P3121 AlPO4(10-10) on Pna21 MgSiN2(010) by r2SCAN+rVV10 with HSE06 band edges -> hole barrier from AlPO4 into MgSiN2 -4.62 eV, electron barrier from MgSiN2 into AlPO4 -2.37 eV
ScK2Si4O10F in I4/m by r2SCAN -> mean K Bader volume 19.8 Å³, mean Sc Bader volume 8.2 Å³, mean Si Bader volume 2.8 Å³, mean O Bader volume 18.0 Å³, mean F Bader volume 14.9 Å³
GdNaCl4 in P-1 by PBEsol, at the ground state's structure -> estimated depth of the Ce³⁺ 5d level below the conduction band edge 0.97 eV
Pt4CoPd in Pmmm by WC -> D(E) averaged from about 0.2 eV below to about 0.2 eV above E_F 1.396 states/eV per atom, spin polarisation near the Fermi level -19.46 %, maximum spin magnetic moment on a single atom 2.049 Bohr magnetons
BiSnAu in P-43m by r2SCAN+rVV10 (remark: doubtful) -> D(E) averaged from about 0.4 eV below to about 0.4 eV above E_F 0.482 states/eV per atom
TaBaO3 in P4/mmm by MACE-MPA-0 (machine-learned potential) -> volume 14.1 Å^3/atom
K2Cs2OIBr in I4mm by r2SCAN -> ε_s 6.7
CrP4 in Cc by r2SCAN -> largest local spin moment inside an integration sphere 2.05 Bohr magnetons, average spin splitting within 1 eV below the valence band maximum 0.063 eV, splitting between spin-up and spin-down bands averaged over the bottom 1 eV of empty states 0.056 eV, highest degree of spin polarisation of an electric current 15 %, min E(other magnetic orders) − min E(altermagnetic orders) 10 meV per magnetic atom
Ni8SbP2 in C2/m by r2SCAN -> free-carrier plasma frequency 3.64 eV, root-mean-square Fermi velocity 3.65 ×10⁵ m/s, ρ·λ 14.1 ×10⁻¹⁶ Ω m², minimum unscreened plasma frequency 2.81 eV, plasma frequency along the direction where it is highest 4.15 eV, product of bulk resistivity and mean free path (ρ_0λ) along the optimal axis 11.1 ×10⁻¹⁶ Ω m²
GdRb3O3 in C2/m by r2SCAN+rVV10 -> energy above the ground-state hull 80 meV per atom, energy of cohesion 4.26 eV atom⁻¹, volumetric mass density 4.66 g/cc
Ni3Zr in R-3m by r2SCAN -> 4d-projected electron count per Zr site in the occupied bands 3.2, occupied Zr 4d band center relative to the Fermi level -3.23 eV, 3d-projected electron count per Ni site in the occupied bands 8.9, occupied Ni 3d band center relative to the Fermi level -2.28 eV
low clinoenstatite magnesium metasilicate, O self-interstitial (O_i), in the growth that favours it most by r2SCAN with HSE06 band edges (remark: further charges may be stable) -> defect formation energy at the valence band maximum (q = 0) 3.46 eV, defect formation energy at the valence band maximum (q = -1) 6.13 eV, defect formation energy at the valence band maximum (q = -2) 9.36 eV